First-principles data

SnPbSi2O8 (space group Pm); PBEsol; cell volume V 124.4 Å³; number of atoms in the cell 12; volume per atom 10.37 Å³
Mn₂CoPo₃ (space group P6₃/mmc); r2SCAN; cell volume V 300.4 Å³; number of formula units Z 2
CsInMo₂O₈ (space group P3̄m1); PBEsol; cell volume V 241.0 Å³; number of formula units Z 1
trimagnesium diphosphide (space group P3̄m1); LDA; cell volume V (Z = 1) 95.10 Å³
Hf24FeGe15 (space group Imm2); r2SCAN; cell volume V 1498 Å³; number of atoms in the cell 80; volume per atom 18.72 Å³
CaGaAlSe₄ (space group P4/nbm); r²SCAN+rVV10; cell volume V 346.4 Å³; number of atoms in the cell 14
Ti₃AuC (space group Pm3̄m); PBE; cell volume V 73.10 Å³; number of formula units Z 1
monoclinic bismuth scandium oxide; r2SCAN; cell volume V (40 atoms) 550.8 Å³; volume per atom 13.77 Å³
Sc₃Co₃Sn₂Ge (space group P6̄2m); r2SCAN; cell volume V (9 atoms) 157.3 Å³
Mg2CoRh5B2 (space group P4/mbm); r2SCAN; cell volume V 251.6 Å³; number of formula units Z 2
Pb2Sn2S3Se (space group R-3m); LDA; cell volume V (hexagonal axes) 586.1 Å³; number of atoms in the cell 24
antiperovskite Ba3SnO (space group Pm-3m); PBEsol; cell volume V 156.5 Å³; number of formula units Z 1
Mn₂WAl (space group Fm3̄m); r2SCAN; cell volume V 228.2 Å³; number of formula units Z 4
hexagonal tungsten mononitride (space group P6̄m2); r2SCAN; cell volume V (Z = 1) 20.50 Å³
Co₄Ni (space group Immm); PBEsol; cell volume V (Z = 2) 103.6 Å³
Hf₉B₂C₈ (space group R3̄m); r2SCAN; cell volume V (hexagonal axes) 689.7 Å³; number of atoms in the cell 57
Sc₄CoCu₂Ga (space group R3̄m); r2SCAN; cell volume V (hexagonal axes, Z = 3) 409.9 Å³; volume per atom 17.08 Å³
Ta7C (space group C2/m); r2SCAN; cell volume V (Z = 2) 267.0 Å³
Rh3PdGe4 (space group Pm); r2SCAN; cell volume V (Z = 1) 122.9 Å³
PbMgS₂ (space group R3m); LDA; cell volume V (hexagonal axes, Z = 3) 330.5 Å³
ordered GdBr₀.₅Cl₁.₅ (space group P3m1); r2SCAN; cell volume V 170.6 Å³; number of atoms in the cell 6; volume per atom 28.43 Å³
CuAu-ordered GaAlAs₂ (space group P4̄m2); optB88-vdW; cell volume V 95.30 Å³; number of formula units Z 1; volume per atom 23.83 Å³
MgAgZn2S4 (space group Ama2); r²SCAN+SOC; cell volume V 675.8 Å³; number of formula units Z 4
Ti₃Pb (space group P6₃/mmc); r2SCAN; cell volume V (Z = 2) 152.1 Å³
Heusler ScPd₂Al (space group Fm3̄m); r2SCAN; cell volume V 255.2 Å³; number of atoms in the cell 16
plumbous oxide (space group P2₁2₁2₁); HSE06; cell volume V 331.2 Å³; number of formula units Z 8
Ta₂NbW₉ (space group Immm); r²SCAN+SOC; cell volume V (24 atoms) 391.7 Å³
Ni₃Ir₂ (space group C2/m); r2SCAN; cell volume V 120.4 Å³; number of formula units Z 2
NiTa₂Se₇ (space group C2/m); r²SCAN+rVV10; cell volume V (Z = 4) 864.0 Å³
MgTiIrGa (space group F-43m); MACE-MPA-0+D3(BJ) (machine-learned potential); cell volume V (16 atoms) 234.1 Å³
Ga4N3P (space group Amm2); PBEsol; cell volume V (16 atoms) 214.2 Å³
ScIrH (space group P4/mmm); r2SCAN; cell volume V 35.88 Å³; number of formula units Z 1